Computed values

Within r²SCAN, TiPt7Si2 in I4/mmm, tetragonal is found to have a CIELAB lightness L* of 82, an a* of 0.00, a b* of 2 and a chroma in the CIE L*a*b* colour space of 2.
Ir2CuZn in C2/m was studied in r²SCAN, where its CIELAB lightness L* equals 83, its a* equals 1, its b* equals 2 and its chroma in the CIE L*a*b* colour space equals 3.
Within r²SCAN, CaNi6P4 in P-6m2, hexagonal is found to have a CIELAB lightness L* of 72, an a* of 4, a b* of 1 and a chroma in the CIE L*a*b* colour space of 5.
Sr2NiPt3Al4 in P-4m2, tetragonal was studied in r²SCAN, where its CIELAB lightness L* equals 84, its a* equals -1, its b* equals 5 and its chroma in the CIE L*a*b* colour space equals 5.
Within r²SCAN, FePtAu2 in P4mm is found to have a CIELAB lightness L* of 83, an a* of -1, a b* of 6 and a chroma in the CIE L*a*b* colour space of 6.
Ti3ReRh2 in P4/mmm, tetragonal was studied in r²SCAN, where its CIELAB lightness L* equals 80, its a* equals -2, its b* equals 4 and its chroma in the CIE L*a*b* colour space equals 4.
Hf2Pd3Zn in P4mm was studied in r²SCAN, where its CIELAB lightness L* equals 72, its a* equals -2, its b* equals 1 and its chroma in the CIE L*a*b* colour space equals 2.
Mg6Cu7 in R-3m was studied in r²SCAN, where its CIELAB lightness L* equals 91, its a* equals -2, its b* equals 6 and its chroma in the CIE L*a*b* colour space equals 6.
Within r²SCAN, YVSi in P4/nmm, tetragonal is found to have a CIELAB lightness L* of 75, an a* of 1, a b* of 1 and a chroma in the CIE L*a*b* colour space of 2.
SrMgCuGe2 in I-4m2, tetragonal was studied in r²SCAN, where its CIELAB lightness L* equals 72, its a* equals -1, its b* equals -3 and its chroma in the CIE L*a*b* colour space equals 3.
MgTiPd in P4/nmm, tetragonal was studied in r²SCAN, where its CIELAB lightness L* equals 84, its a* equals -3, its b* equals 1 and its chroma in the CIE L*a*b* colour space equals 3.
Within r2SCAN+rVV10, La4PdTe3 in Cmmm, orthorhombic is found to have a CIELAB lightness L* of 57, an a* of -4, a b* of 0.00 and a chroma in the CIE L*a*b* colour space of 4.
Within r²SCAN, FeCo5 in Cmmm, orthorhombic is found to have a CIELAB lightness L* of 83, an a* of -2, a b* of 6 and a chroma in the CIE L*a*b* colour space of 6.
Within r2SCAN+rVV10, Sr2Au4GeSb3 in P-4m2, tetragonal is found to have a CIELAB lightness L* of 75, an a* of -4, a b* of 3 and a chroma in the CIE L*a*b* colour space of 4.
Within r2SCAN+rVV10, La4AsSe3 in Pm-3m, cubic is found to have a CIELAB lightness L* of 51, an a* of -12, a b* of -1 and a chroma in the CIE L*a*b* colour space of 12.
ZrTi2As in Cmcm, orthorhombic was studied in r²SCAN, where its CIELAB lightness L* equals 75, its a* equals 2, its b* equals -1 and its chroma in the CIE L*a*b* colour space equals 2.